TiInAgCu₂Se₄ (space group P4̄2m, no. 111) by DFT-HSE06 (remark: doubtful: the cell and its end members may not have kept one structure) -> energy of mixing from Ag3InTiSe4 and Cu3InTiSe4 in the P-43m structure -17.25 meV/atom